DFT results

Task: estimate the HSE06, on the structure from r2SCAN+U, of the electrons alone, at long wavelengths result for manganotapiolite (MnTa2O6).
Answer: refractive index 2.193 and birefringence 0.043
Experiment gives MnTa2O6 (manganotantalite, Pbcn) a size of the birefringence of 0.15 (single crystal, at 589 nm).

Q: What does r2SCANh give for CaWO4 [I41/a] (remark: of the electrons alone, at long wavelengths)?
A: The refractive index is 1.86 and the birefringence is 0.00924.
Experiment gives it a refractive index of 1.9 (scheelite, at 589 nm) and a size of the birefringence of 0.017 (scheelite, at 589 nm).

Task: estimate the r2SCAN+rVV10 result for brucite Mg(OH)2 (remark: of the electrons alone, at long wavelengths).
Answer: refractive index 1.58 and birefringence 0.00217
Experiment gives it a refractive index of 1.56 (brucite, at 589.3 nm) and a size of the birefringence of 0.021 (brucite, optically positive).

Task: estimate the r2SCAN, of the electrons alone, at long wavelengths result for Ga2Te3 (gallium telluride) [No. 9].
Answer: refractive index 3.094 and birefringence 0.162